Calculations on Ti3As4 (space group I-43d) with GGA-PBEsol yield a cell volume V of 457.5 Å³ and a number of atoms in the cell of 28.
Calculations on monoclinic WO2 (space group P21/c) with HSE06 hybrid DFT yield a conventional cell volume (Z = 4) of 132.0 Å³.
With rev-vdW-DF2, we obtain for Sc2Ge (space group P4/nmm) a unit cell volume of 121.9 Å³, a number of atoms in the cell of 6 and a volume per atom of 20.31 Å³.
With DFT-LDA, we obtain for NbTiSe2Te2 (space group P3m1) a volume of the conventional unit cell (6 atoms) of 138.1 Å³.
Calculations on CsScGeBr6 (space group P312) with SevenNet-0 (machine-learned potential) yield a volume of the conventional unit cell (Z = 1) of 368.4 Å³.
With r2SCAN meta-GGA, we obtain for MgHfN2 (space group R-3m) a conventional cell volume (hexagonal axes, Z = 3) of 134.2 Å³.
Calculations on ilmenite magnesium metastannate with GGA-PBEsol yield a unit cell volume (hexagonal axes, 30 atoms) of 340.3 Å³ and a volume per atom of 11.34 Å³.
Calculations on GaBP2 (space group R3m) with PET-OMAD-S (machine-learned potential) yield a volume of the unit cell (hexagonal axes, Z = 3) of 186.6 Å³.
Calculations on Nb7Bi (space group Pm-3) with r2SCAN meta-GGA yield a unit cell volume of 150.8 Å³ and a number of formula units Z of 1.
With r2SCAN+rVV10, we obtain for KLiP2S6 (space group P1) a volume of the conventional unit cell of 225.8 Å³ and a number of atoms in the cell of 10.
With r2SCAN meta-GGA, we obtain for TiMoB3 (space group Cmcm) a unit cell volume (20 atoms) of 184.2 Å³ and a volume per atom of 9.210 Å³.
With r2SCAN meta-GGA, we obtain for Co2In2SnBi (space group Cm) a unit cell volume of 242.3 Å³ and a number of atoms in the cell of 12.